{"compound": "triclinic SbICl6", "space_group": "P-1, #2", "method": "r2SCAN+rVV10 shifted to the HSE06 gap", "RI (long-wavelength limit)": 1.99, "ion-clamped dielectric constant": 3.95, "n at 589 nm": 2.17, "optical anisotropy Δn in the long-wavelength limit": 0.447, "birefringence Δn at 589 nm": 0.632, "direct-transition absorption onset at α = 1 × 10⁴ cm⁻¹ [eV]": 2.29}
{"compound": "monoclinic KYFeCl6", "space_group": "C2, #5", "method": "r2SCAN+U+rVV10 shifted to the HSE06 gap", "RI (long-wavelength limit)": 1.71, "ion-clamped dielectric constant": 2.91, "n at 589 nm": 1.73, "optical anisotropy Δn in the long-wavelength limit": 0.029, "birefringence Δn at 589 nm": 0.033, "ν_d": 37}
{"compound": "monoclinic CsPmSiO4", "space_group": "P21/m, #11", "method": "r2SCAN shifted to the HSE06 gap", "RI (long-wavelength limit)": 1.71, "ion-clamped dielectric constant": 2.92, "n at 589 nm": 1.73, "optical anisotropy Δn in the long-wavelength limit": 0.035, "birefringence Δn at 589 nm": 0.036, "ν_d": 54}
{"compound": "orthorhombic K3AlBi2", "space_group": "Ibam, #72", "method": "r2SCAN+rVV10 shifted to the HSE06 gap", "RI (long-wavelength limit)": 2.90, "ion-clamped dielectric constant": 8.41, "n at 589 nm": 3.27, "optical anisotropy Δn in the long-wavelength limit": 0.213, "birefringence Δn at 589 nm": 0.660, "direct-transition absorption onset at α = 1 × 10⁴ cm⁻¹ [eV]": 1.09}